Simulation summary

monoclinic CsAg$_2$P$_6$O$_{18}$ [C2/m] by r2SCAN → formation energy -1.94 eV atom⁻¹
monoclinic NaGa$_2$PaBr$_8$ [P2/m] by r2SCAN+rVV10 → hole effective mass at 3 degrees from the direction perpendicular to the ab plane 1.2 m_e, effective mass of holes at 3° to the a-axis 1.9 m_e, m*$_h$,b 6.7 m_e